First-principles data

r²SCAN predicts that Ba$_{2}$N$_{2}$Zn in No. 139 has a main component V$_{zz}$ of the EFG tensor at Ba of 16.1 ×10²¹ V/m², a quadrupole asymmetry parameter for barium of 0.00, a size of the Ba NMR quadrupolar coupling C$_{Q}$ of 92.0 MHz, a highest Ba NQR frequency of 46.0 MHz, a main component V$_{zz}$ of the EFG tensor at Zn of -20.5 ×10²¹ V/m² and a quadrupole asymmetry parameter for zinc of 0.00.